DFT results

compound; space group; theory; remark; result
HfFeF₆; P-1, #2; r2SCAN+U; the magnetic order is undecided; magnetic moment per formula unit 4.0 μB
Cu₂Se₃; Pnma, #62; r2SCAN+rVV10; -; net magnetic moment 0.00 μB per formula unit
NaH4BO4; Cc; r2SCAN+rVV10; -; total spin moment per formula unit 0.00 μB
Pd₈VTi₃; C2/m, #12; PBEsol; "doubtful: it relaxed to a cell whose proportions differ from the given one's by over 8%; another spin order may be lower"; magnetic moment per formula unit 1.10 μB
Cs₃BAs₂; C2/c, #15; HSE06; -; total spin moment 0.00 μB/formula unit
In₂SiS₅; P-1, #2; r2SCAN+rVV10; -; total spin moment per formula unit 0.00 μB
RhPt₄CrP; P4/mmm, #123; PBEsol; another spin order may be lower; magnetic moment 2.50 μB per formula unit
Ni₃Ca; P6₃/mmc, #194; r2SCAN+rVV10; the magnetic order is undecided; magnetic moment 0.00 μB per formula unit